DFT-PBEsol predicts that Sc4In3AlN8 (Cm) has a unit cell volume of 364.0 Å³ and a number of formula units Z of 2.
r2SCAN+rVV10 predicts that TaC2O4 (Cm) has a unit cell volume of 407.1 Å³ and a number of formula units Z of 4.
PBE+D3(BJ) predicts that SnHf2MoS8 (P3m1) has a unit cell volume (Z = 1) of 246.3 Å³ and a volume per atom of 20.53 Å³.
r2SCAN+rVV10 predicts that Ge2SbTe4 (C2/m) has a unit cell volume of 421.8 Å³ and a number of atoms in the cell of 14.
HSEsol+SOC predicts that Ti3TaC2 (R-3m) has a unit cell volume (hexagonal axes, 36 atoms) of 466.2 Å³ and a volume per atom of 12.95 Å³.
HISS predicts that TaRu2Al5 (I4/mmm) has a unit cell volume (Z = 2) of 234.8 Å³.
DFT-r2SCAN predicts that RbCuRuF6 (C2/c) has a unit cell volume of 560.5 Å³ and a number of atoms in the cell of 36.
DFT-PBEsol predicts that InP (P-6m2) has a unit cell volume (2 atoms) of 42.11 Å³.
r2SCAN+rVV10 gives NaCdAs (P4/nmm) a unit cell volume (6 atoms) of 139.1 Å³ and a volume per atom of 23.18 Å³.
PET-OMat-S (machine-learned potential) gives Cu3Sn (Pmmn) a unit cell volume (Z = 2) of 115.8 Å³.
MACE-MPA-0 (machine-learned potential) predicts that HfSnO4 (I41/amd) has a unit cell volume (24 atoms) of 321.4 Å³ and a volume per atom of 13.39 Å³.
DFT-r2SCAN predicts that Sc2NbO5 (P1) has a unit cell volume of 193.4 Å³ and a number of atoms in the cell of 16.
PET-OMat-S (machine-learned potential) gives Ba4Cu8SnBiAs6 (I-42m) a unit cell volume (Z = 2) of 857.0 Å³ and a volume per atom of 21.43 Å³.
DFT-r2SCAN gives Cu2CdSiTe2Se2 (Fmm2) a unit cell volume of 802.9 Å³ and a number of atoms in the cell of 32.
BLYP+D3 gives rocksalt ZnO (Fm-3m) a unit cell volume of 81.05 Å³ and a number of formula units Z of 4.
r2SCAN+rVV10 predicts that TcCl3 (C2/m) has a unit cell volume (16 atoms) of 340.8 Å³.